Calculated properties

AgCuPdBi (F4̄3m) was studied in PET-MAD-S 1.6 (machine-learned potential), where its cell volume (16 atoms) equals 288.3 Å³.

Within r2SCAN, CsRbS₂ (Imm2) is found to have a cell volume of 324.2 Å³, a number of formula units Z of 2 and a volume per atom of 40.52 Å³.

Within HSE06, Bi2AsSe (C2/m) is found to have a cell volume (Z = 2) of 217.1 Å³ and a volume per atom of 27.14 Å³.

Within MACE-MPA-0+D3(BJ) (machine-learned potential), GaLuO₃ (R32) is found to have a cell volume (hexagonal axes) of 348.4 Å³ and a number of formula units Z of 6.

Within PET-OMat-S (machine-learned potential), Rb5H4Cl (I4/mmm) is found to have a cell volume of 698.6 Å³, a number of atoms in the cell of 20 and a volume per atom of 34.93 Å³.

Within r2SCAN, Rb₄GaI₅ (I4) is found to have a cell volume (Z = 2) of 965.2 Å³.

BaRhPd2Ga4 (R-3m) was studied in r2SCAN, where its cell volume (hexagonal axes, 24 atoms) equals 464.0 Å³ and its volume per atom equals 19.33 Å³.

La₂AuZn (Pmma) was studied in r2SCAN, where its cell volume equals 213.4 Å³ and its number of atoms in the cell equals 8.